First-principles data

crystal & symmetry & method & ΔH_fus (DFT-corrected potential) [kJ/mol] & ΔV/V on melting (DFT-corrected MLIP) [%] & melting point [K] \\
\hline
CaCu & P2_1/m, No. 11 & PET-MAD corrected by r2SCAN, by thermodynamic integration & 20.2 & 3.7 & 841 \\
NbSb2 & C2/m, No. 12 & PET-MAD corrected by r2SCAN, by thermodynamic integration & 102.0 & 23.2 & 1437 \\